DFT results

- CsRb₂HfBr₈ in P2/m, monoclinic: r2SCAN+rVV10 reflectance (450 nm) 9 %, reflectance (550 nm) 7 %, reflectance (633 nm) 8 %, reflectance (650 nm) 9 %
- BaAl₄S₇(100) surface in Pmn2₁, orthorhombic, outermost layer AlS₂, subsurface Al₂S₂, from the bulk band edges: r2SCAN surface ionization energy 6.5 eV
- NaBaIrH₆ in F4̄3m, cubic: r2SCAN mean electron effective mass 0.66 m_e
- La₃VO₆ in Cmc2₁, orthorhombic: r2SCAN+U other spins edge below the valence band top 2.61 eV, other spins edge above the conduction band bottom 0.35 eV